NbCo$_4$Ga$_3$ (space group I4/mmm, No. 139) by PBEsol+DMFT -> largest lasting moment of a d shell in the paramagnet 0.373 μB, largest instantaneous moment of a d shell 1.691 μB, mass enhancement of the quasiparticles 1.681
K$_3$Sm$_3$ThSe$_8$ (space group R$\bar{3}$m, No. 166) by r²SCAN+rVV10 shifted to the HSE06 gap (remark: 4f levels left out) -> theoretical onset above band gap 0.42 eV, onset of direct absorption at 10 per μm 3.37 eV, direct absorption at 589 nm 0.00 per μm, efficiency of an ideal solar cell 0.5 μm thick by direct absorption 2.9 %
CsSnSe$_3$ (space group P$\bar{1}$, No. 2) by r²SCAN+rVV10 -> energy above hull 0.0 meV/atom, cohesive energy 3.29 eV/atom, density 4.80 g/cm³, formation energy with spin-orbit coupling -0.818 eV/atom; vs experiment: density = 4.762 g/cm³ (triclinic, single crystal, X-ray density)
K$_2$YAcSe$_4$ (space group P2/m, No. 10) by DFT-HSE06 -> theoretical least direct gap 2.97 eV, theoretical band gap with spin-orbit coupling 2.78 eV, theoretical least direct gap with spin-orbit coupling 2.81 eV
CaMg$_5$Se$_6$ (space group C2/m, No. 12) by DFT-r2SCAN -> electron mass (along [10−1]) 0.34 m_e, electron mass (along [101]) 0.37 m_e, electron mass (along b) 0.44 m_e
Sc2MgS (space group R-3m) by DFT-r2SCAN -> plasma frequency 3.17 eV, rms Fermi velocity 3.48 ×10⁵ m/s, resistivity times mean free path 18.4 ×10⁻¹⁶ Ω m², lowest plasma frequency 3.15 eV, highest plasma frequency 3.21 eV, resistivity times mean free path along best axis 18.2 ×10⁻¹⁶ Ω m²
amorphous Al54Hf46 oxynitride with 5% N by r²SCAN+rVV10 (remark: a learned potential made the glass) -> mean Born charge (Al) 2.91 e, mean Born charge (Hf) 4.71 e, mean Born charge (N) -2.67 e, mean Born charge (O) -2.19 e
clinopyroxene NaMnGe$_2$O$_6$(110) surface, top layer O, then MnO, from the bulk band edges by DFT-HSE06 -> surface electron affinity 4.29 eV
C$_{15}$H$_{16}$N$_2$O$_4$S (space group P$\bar{1}$, No. 2) by r²SCAN+rVV10 -> mean Bader basin volume (C) 8.7 Å³, mean Bader basin volume (H) 6.2 Å³, mean Bader basin volume (O) 16.4 Å³, mean Bader basin volume (N) 11.3 Å³, mean Bader basin volume (S) 30.2 Å³
Mg$_2$Zn$_3$SeS$_4$ (space group I$\bar{4}$m2, No. 119), Li substitutional on Mg ($\mathrm{Li_{Mg}}$) by DD-RSH-CAM (remark: further charges may be stable) -> transition level above valence band (+1/0) 0.30 eV, transition level below conduction band (+1/0) 3.95 eV, transition level above valence band (0/-1) 1.06 eV, transition level below conduction band (0/-1) 3.19 eV
Bi2SeS2 (space group R-3m) by r²SCAN shifted to the HSE06 gap+SOC -> refractive index at 589 nm (across c) 5.11, refractive index at 589 nm (along c) 4.63
YMo$_2$Ge$_2$C (space group P4/mmm, No. 123) by DFT-r2SCAN -> plasma frequency 3.71 eV, rms Fermi velocity 4.13 ×10⁵ m/s, resistivity times mean free path 16.1 ×10⁻¹⁶ Ω m², lowest plasma frequency 3.41 eV, highest plasma frequency 3.85 eV, resistivity times mean free path along best axis 15.4 ×10⁻¹⁶ Ω m²
Mg2GeO4 (space group Imma), Li on Mg's site, site 4e at 0 0.25 0.64, in the growth that favours it most by r²SCAN with HSE06 band edges (remark: further charges may be stable) -> formation energy with Fermi level in mid gap 0.76 eV
Y$_4$FeBi (space group C2/c, No. 15) by DFT-r2SCAN -> electrons per atom (filled shells, Y 4d) 2.1, band centre from the Fermi level (filled shells, Y 4d) -1.50 eV, electrons per atom (filled shells, Fe 3d) 6.7, band centre from the Fermi level (filled shells, Fe 3d) -2.46 eV, electrons per atom (filled shells, Bi 6s) 1.6, band centre from the Fermi level (filled shells, Bi 6s) -11.33 eV
SrThP$_2$S$_8$ (space group P4$_2$/mbc, No. 135) by r²SCAN+rVV10 -> energy above hull 0.0 meV/atom, cohesive energy 4.58 eV/atom, density 3.57 g/cm³, formation energy with spin-orbit coupling -1.244 eV/atom
Im-3m K(110) on Fd-3m Gd2Sn2O7(110) by r²SCAN+rVV10 -> shortest distance across 2.47 Å, interface dipole -1.24 eV
Y$_2$ScAlO (space group P4/mmm, No. 123) by DFT-r2SCAN -> reflectance (450 nm) 51 %, reflectance (550 nm) 60 %, reflectance (633 nm) 59 %, reflectance (650 nm) 58 %
Th$_6$As$_2$P$_3$S (space group C2/m, No. 12) by r²SCAN+rVV10 -> permittivity at 633 nm (ε1) -0.75, permittivity at 633 nm (ε2) 3.9
MgAg4As2 (space group R-3m) by DFT-r2SCAN -> formation energy -0.06 eV per atom
Mg(0001)/1L-ZrS$_2$ contact by r²SCAN+rVV10 -> unrelaxed work of separation 1.04 J/m², spacing 2.14 Å, work function of the contact 3.75 eV, change of vacuum level on adding the sheet 1.45 eV
TiGeO3 (space group I4/m) by DFT-r2SCAN -> r2SCAN gap without the coupling 1.87 eV
monoclinic Y$_2$SiO$_5$(10$\bar{1}$) covered by orthorhombic SrZnO$_2$(101) by r²SCAN+rVV10 -> work of separation 1.12 J/m², shortest distance across 1.94 Å, interface dipole -2.04 eV
FrNa$_2$BS$_3$ (space group Pmmn, No. 59) by r²SCAN+rVV10 -> field gradient Vzz (Fr) -23.3 ×10²¹ V/m², field gradient's asymmetry (Fr) 0.31, field gradient Vzz (Na) 0.67 ×10²¹ V/m², field gradient's asymmetry (Na) 0.04, quadrupole coupling size (Na) 1.69 MHz, highest NQR line (Na) 0.847 MHz
a-Ta$_{0.58}$Pb$_{0.42}$O$_{1.87}$ by r²SCAN+rVV10 (remark: a learned potential made the glass; this method failed its lab check; its conductivities tend to be low) -> Allen-Feldman thermal conductivity (100 K) 0.267 W/(m K), Allen-Feldman thermal conductivity (150 K) 0.351 W/(m K), Allen-Feldman thermal conductivity (200 K) 0.413 W/(m K), Allen-Feldman thermal conductivity (250 K) 0.458 W/(m K), Allen-Feldman thermal conductivity (400 K) 0.533 W/(m K), Allen-Feldman thermal conductivity (500 K) 0.557 W/(m K)
Cs$_2$LiWF$_6$ (space group Pmmn, No. 59) by DFT-HSE06 -> theoretical band gap 3.72 eV
Bi$_{12}$S$_{23}$I (space group Cm, No. 8) by r²SCANh -> theoretical widest gap near the Fermi level 1.333 eV, theoretical gap between filled and empty levels 1.333 eV, largest spin moment on one atom 0.533 μB
In$_{0.25}$Al$_{0.625}$Ga$_{0.125}$N/GaN heterojunction, pseudomorphic on ZnO(0001) by HSE06+SOC -> theoretical first layer's gap 3.337 eV, theoretical second layer's gap 3.036 eV
V$_8$Ga$_2$P (space group C2/m, No. 12) by DFT-r2SCAN -> field gradient Vzz (Ga) 2.26 ×10²¹ V/m², field gradient's asymmetry (Ga) 0.45, quadrupole coupling size (Ga) 9.33 MHz, highest NQR line (Ga) 4.82 MHz, field gradient Vzz (P) -2.23 ×10²¹ V/m², field gradient's asymmetry (P) 0.96
Cu2HgSnTe4 (space group I-42m), +2.4% uniaxial strain along [001], other dimensions held by DFT-r2SCAN -> energy relative to the unstrained cell 3.254 meV/atom, uniaxial stress, positive in tension 1.511 GPa
LaLuO$_3$ (space group R$\bar{3}$, No. 148), p-type transport by HSE06+SOC -> Seebeck coefficient at 900 K (doping 1e+18 per cm³) 813 μV/K, Seebeck coefficient at 900 K (doping 1e+19 per cm³) 614 μV/K, Seebeck coefficient at 900 K (doping 1e+20 per cm³) 416 μV/K, Seebeck coefficient at 900 K (doping 1e+21 per cm³) 219 μV/K
Rh$_4$AuGa$_3$ (space group P4/mmm, No. 123) by DFT-r2SCAN -> plasma frequency 4.38 eV, rms Fermi velocity 5.08 ×10⁵ m/s, resistivity times mean free path 15.1 ×10⁻¹⁶ Ω m², lowest plasma frequency 4.33 eV, highest plasma frequency 4.40 eV, resistivity times mean free path along best axis 14.8 ×10⁻¹⁶ Ω m²
NaAlNpO$_5$ (space group C2/c, No. 15) by r²SCAN+U -> sizes of spin moments (with spin-orbit coupling, Np) 0.96 μB